DFT results

AgTeI (C2/m) was studied in PET-OMat-S (machine-learned potential), where its polycrystalline shear modulus in the Voigt-Reuss-Hill approximation equals 8.01 GPa, its Young's modulus (Voigt–Reuss–Hill average) equals 19.01 GPa, its polycrystalline Poisson's ratio ν (Hill average) equals 0.186, its polycrystalline P-wave velocity equals 1.891 km s⁻¹, its polycrystalline shear wave velocity equals 1.174 km s⁻¹ and its Debye temperature from elastic wave velocities equals 118.4 K.

Within SevenNet-0 (machine-learned potential), intermetallic LaNiAgGa (R3m, no. 160) is found to have a polycrystalline shear modulus in the Voigt-Reuss-Hill approximation of 19.69 GPa, a Young's modulus (Voigt–Reuss–Hill average) of 54.10 GPa, an elastic stiffness c11 of 112.3 GPa, an elastic stiffness c12 of 67.13 GPa, an elastic stiffness c13 of 60.68 GPa and an elastic stiffness c33 of 71.21 GPa.

Within PET-MAD-S 1.6 (machine-learned potential), Ge4SSeTe2 (R3m) (R3m order with 30% unlike pairs) is found to have a polycrystalline shear modulus in the Voigt-Reuss-Hill approximation of 22.09 GPa, a Young's modulus (Voigt–Reuss–Hill average) of 53.43 GPa, an elastic stiffness c11 of 83.96 GPa, an elastic stiffness c12 of 22.89 GPa, an elastic stiffness c13 of 21.68 GPa and an elastic stiffness c33 of 25.52 GPa.

In₅N₂As₂Sb (Cm, no. 8) was studied in PET-MAD-S 1.6 (machine-learned potential), where its polycrystalline shear modulus in the Voigt-Reuss-Hill approximation equals 29.91 GPa, its Young's modulus (Voigt–Reuss–Hill average) equals 78.81 GPa, its polycrystalline Poisson's ratio ν (Hill average) equals 0.318, its empirical Vickers hardness estimate equals 4.516 GPa, its polycrystalline P-wave velocity equals 4.236 km s⁻¹ and its polycrystalline shear wave velocity equals 2.190 km s⁻¹.

intermetallic CoPdNi₄ (F4̄3m, no. 216) was studied in MACE-MPA-0 (machine-learned potential), where its polycrystalline shear modulus in the Voigt-Reuss-Hill approximation equals 70.52 GPa, its Young's modulus (Voigt–Reuss–Hill average) equals 189.1 GPa, its elastic stiffness c11 equals 272.0 GPa, its elastic stiffness c12 equals 161.3 GPa, its elastic stiffness c44 equals 82.95 GPa and its polycrystalline Poisson's ratio ν (Hill average) equals 0.341.

Within MACE-MPA-0 (machine-learned potential), cadmium tin selenide (Cd₄SnSe₅) (R3̄m, no. 166) is found to have a polycrystalline shear modulus in the Voigt-Reuss-Hill approximation of 22.05 GPa, a Young's modulus (Voigt–Reuss–Hill average) of 58.27 GPa, an elastic stiffness c11 of 82.07 GPa, an elastic stiffness c12 of 40.16 GPa, an elastic stiffness c13 of 40.39 GPa and an elastic stiffness c33 of 82.91 GPa.

rubidium zinc lutetium bromide (RbZnLuBr₆) (P312, no. 149) was studied in PET-OMAD-S (machine-learned potential), where its polycrystalline shear modulus in the Voigt-Reuss-Hill approximation equals 5.21 GPa, its Young's modulus (Voigt–Reuss–Hill average) equals 14.02 GPa, its elastic stiffness c11 equals 30.39 GPa, its elastic stiffness c12 equals 15.18 GPa, its elastic stiffness c13 equals 11.75 GPa and its elastic stiffness c33 equals 14.02 GPa.

Au6Pd (P4/mmm) was studied in SevenNet-l3i5 (machine-learned potential), where its polycrystalline shear modulus in the Voigt-Reuss-Hill approximation equals 24.43 GPa, its Young's modulus (Voigt–Reuss–Hill average) equals 68.83 GPa, its elastic stiffness c11 equals 142.6 GPa, its elastic stiffness c12 equals 122.3 GPa, its elastic stiffness c13 equals 114.1 GPa and its elastic stiffness c33 equals 145.2 GPa.

Within SevenNet-l3i5 (machine-learned potential), intermetallic TiCo₅ (F4̄3m, no. 216) is found to have a polycrystalline shear modulus in the Voigt-Reuss-Hill approximation of 75.20 GPa, a Young's modulus (Voigt–Reuss–Hill average) of 199.8 GPa, an elastic stiffness c11 of 274.0 GPa, an elastic stiffness c12 of 153.8 GPa, an elastic stiffness c44 of 87.33 GPa and a polycrystalline Poisson's ratio ν (Hill average) of 0.328.

Within PET-OMat-S (machine-learned potential), Mg₂SiGeP₃Bi (P1, no. 1) is found to have a polycrystalline shear modulus in the Voigt-Reuss-Hill approximation of 25.48 GPa, a Young's modulus (Voigt–Reuss–Hill average) of 65.99 GPa, a largest normal-mode wavenumber at the simulation cell's Brillouin-zone center of 433.8 cm^-1, a polycrystalline Poisson's ratio ν (Hill average) of 0.295, a polycrystalline P-wave velocity of 4.781 km s⁻¹ and a polycrystalline shear wave velocity of 2.577 km s⁻¹.

Cu₄MgCaSr₂As₄ (C2/m, no. 12) was studied in PET-OMat-S (machine-learned potential), where its polycrystalline shear modulus in the Voigt-Reuss-Hill approximation equals 35.88 GPa, its Young's modulus (Voigt–Reuss–Hill average) equals 90.27 GPa, its polycrystalline Poisson's ratio ν (Hill average) equals 0.258, its polycrystalline P-wave velocity equals 4.540 km s⁻¹, its polycrystalline shear wave velocity equals 2.593 km s⁻¹ and its Debye temperature from elastic wave velocities equals 313.1 K.

Within MACE-MPA-0 (machine-learned potential), Rh2PtNiAl4 (R-3m) (remark: doubtful: the cell is unstable against strain in DFT) is found to have a polycrystalline shear modulus in the Voigt-Reuss-Hill approximation of 51.20 GPa, a Young's modulus (Voigt–Reuss–Hill average) of 140.9 GPa, an elastic stiffness c11 of 292.2 GPa, an elastic stiffness c12 of 150.0 GPa, an elastic stiffness c13 of 126.3 GPa and an elastic stiffness c33 of 312.7 GPa.

Within MACE-MPA-0 (machine-learned potential), niobium tungsten boride (NbWB₄) (R3̄m, no. 166) ((2+2) SL) is found to have a polycrystalline shear modulus in the Voigt-Reuss-Hill approximation of 196.0 GPa, a Young's modulus (Voigt–Reuss–Hill average) of 487.0 GPa, an elastic stiffness c11 of 579.2 GPa, an elastic stiffness c12 of 152.3 GPa, an elastic stiffness c13 of 196.1 GPa and an elastic stiffness c33 of 586.5 GPa.

ordered In₀.₅Ga₀.₅AlS₂Se (Cm, no. 8) was studied in MACE-MPA-0+D3(BJ) (machine-learned potential), where its polycrystalline shear modulus in the Voigt-Reuss-Hill approximation equals 17.56 GPa, its Young's modulus (Voigt–Reuss–Hill average) equals 44.18 GPa, its largest normal-mode wavenumber at the simulation cell's Brillouin-zone center equals 466.1 cm^-1, its formation energy referenced to the Cmc21 phases of InAlS₂Se and GaAlS₂Se equals 5.513 meV per atom and its polycrystalline Poisson's ratio ν (Hill average) equals 0.258.

Ta3Ti3Ge2 (R32) (1 + 1 superlattice) was studied in PET-MAD-S 1.6 (machine-learned potential), where its polycrystalline shear modulus in the Voigt-Reuss-Hill approximation equals 63.65 GPa, its Young's modulus (Voigt–Reuss–Hill average) equals 164.9 GPa, its largest normal-mode wavenumber at the simulation cell's Brillouin-zone center equals 298.6 cm^-1, its polycrystalline Poisson's ratio ν (Hill average) equals 0.295, its polycrystalline P-wave velocity equals 4.555 km s⁻¹ and its polycrystalline shear wave velocity equals 2.454 km s⁻¹.

intermetallic Fe₂Pd (Fd3̄m, no. 227) was studied in EAM (force field), where its polycrystalline shear modulus in the Voigt-Reuss-Hill approximation equals 76.39 GPa, its Young's modulus (Voigt–Reuss–Hill average) equals 201.8 GPa, its elastic stiffness c11 equals 274.5 GPa, its elastic stiffness c12 equals 144.7 GPa, its elastic stiffness c44 equals 85.17 GPa and its polycrystalline Poisson's ratio ν (Hill average) equals 0.321.

Within MACE-MPA-0 (machine-learned potential), AlGa5PAs2Sb3 (Cm) is found to have a polycrystalline shear modulus in the Voigt-Reuss-Hill approximation of 29.04 GPa, a Young's modulus (Voigt–Reuss–Hill average) of 74.04 GPa, a largest normal-mode wavenumber at the simulation cell's Brillouin-zone center of 333.8 cm^-1, a formation energy referenced to the Cm phases of Ga₆PAs₂Sb₃ and Al₆PAs₂Sb₃ of 4.739 meV per atom, a polycrystalline Poisson's ratio ν (Hill average) of 0.275 and an empirical Vickers hardness estimate of 4.386 GPa.

Within Stillinger-Weber (force field), ordered Hg₀.₅Zn₀.₅Se (Pmc2₁, no. 26) is found to have a polycrystalline shear modulus in the Voigt-Reuss-Hill approximation of 22.28 GPa, a Young's modulus (Voigt–Reuss–Hill average) of 59.22 GPa, a polycrystalline Poisson's ratio ν (Hill average) of 0.329, a polycrystalline P-wave velocity of 3.548 km s⁻¹, a polycrystalline shear wave velocity of 1.790 km s⁻¹ and a Debye temperature from elastic wave velocities of 203.5 K.

calcium silver antimonide (CaAgSb) (F4̄3m, no. 216) was studied in PET-OMat-S (machine-learned potential), where its polycrystalline shear modulus in the Voigt-Reuss-Hill approximation equals 23.06 GPa, its Young's modulus (Voigt–Reuss–Hill average) equals 59.80 GPa, its elastic stiffness c11 equals 72.24 GPa, its elastic stiffness c12 equals 37.32 GPa, its elastic stiffness c44 equals 27.79 GPa and its polycrystalline Poisson's ratio ν (Hill average) equals 0.296.

yttrium silver zirconium telluride (Y₃Ag₃ZrTe₈) (R3̄m, no. 166) was studied in PET-OMAD-S (machine-learned potential), where its polycrystalline shear modulus in the Voigt-Reuss-Hill approximation equals 15.03 GPa, its Young's modulus (Voigt–Reuss–Hill average) equals 40.75 GPa, its elastic stiffness c11 equals 76.68 GPa, its elastic stiffness c12 equals 27.07 GPa, its elastic stiffness c13 equals 37.84 GPa and its elastic stiffness c33 equals 64.57 GPa.

Within MACE-MPA-0 (machine-learned potential), strontium hafnium sulfide (Sr₂HfS₄) (I4/mmm, no. 139) is found to have a polycrystalline shear modulus in the Voigt-Reuss-Hill approximation of 30.76 GPa, a Young's modulus (Voigt–Reuss–Hill average) of 79.74 GPa, an elastic stiffness c11 of 127.0 GPa, an elastic stiffness c12 of 26.23 GPa, an elastic stiffness c13 of 38.05 GPa and an elastic stiffness c33 of 128.7 GPa.

Within MACE-MPA-0+D3(BJ) (machine-learned potential), scandium gold oxide (ScAuO₂) (R3̄m, no. 166) is found to have a polycrystalline shear modulus in the Voigt-Reuss-Hill approximation of 32.87 GPa, a Young's modulus (Voigt–Reuss–Hill average) of 90.76 GPa, an elastic stiffness c11 of 177.2 GPa, an elastic stiffness c12 of 71.47 GPa, an elastic stiffness c13 of 100.6 GPa and an elastic stiffness c33 of 288.1 GPa.

lead tin zinc telluride (Pb₃Sn₂ZnTe₆) (C2/m, no. 12) was studied in PBEsol (remark: doubtful: differences from other cells or methods may come from unequal k-meshes, smearings or other settings), where its polycrystalline shear modulus in the Voigt-Reuss-Hill approximation equals 22.48 GPa and its Young's modulus (Voigt–Reuss–Hill average) equals 57.84 GPa.

SrMgAgBi (F-43m) was studied in PET-OMAD-S (machine-learned potential), where its polycrystalline shear modulus in the Voigt-Reuss-Hill approximation equals 8.88 GPa, its Young's modulus (Voigt–Reuss–Hill average) equals 24.82 GPa, its elastic stiffness c11 equals 59.83 GPa, its elastic stiffness c12 equals 30.54 GPa, its elastic stiffness c44 equals 6.28 GPa and its polycrystalline Poisson's ratio ν (Hill average) equals 0.397.